Simulation summary

When Os2TbLaP2O2 (P4mm, No. 99) is calculated with DFT-r2SCAN, the unit cell volume (8 atoms) is 132.9 Å³.